Formula & Symmetry & System & Theory & Charge-state transition level (+1/0) referenced to the VBM [eV] & Donor ionization energy (+1/0) [eV] & Acceptor ionization energy (0/-1) [eV] & Charge-state transition level (0/-1) under the CBM [eV] \\
\hline
rhombohedral SrAl$_2$Sb$_2$O$_7$ & No. 155 & $\mathrm{N_{O}}$, frac. coords [-0.0, 0.61, 0.07], Wyckoff symbol 18f & DD-RSH-CAM & 0.54 & 5.14 & 3.22 & 2.47 \\